Compound; Space group; Method; Result; measured
NbCuSiSb; Cmcm, orthorhombic; PET-MAD, harmonic, at constant volume, on a structure that the potential relaxed and DFT didn't; harmonic heat capacity at 298 K by a learned potential 91.6 J/(mol K); -
A15 Nb3Ir; -; DFT (r2SCAN); "energy above hull 0.0 meV/atom; cohesive energy 7.09 eV/atom; states at Fermi level 0.54 per eV per atom; unenhanced Sommerfeld coefficient 5.04 mJ/(mol K²); density 11.46 g/cm³; formation energy with spin-orbit coupling -0.499 eV/atom"; density = 11.52 g/cm³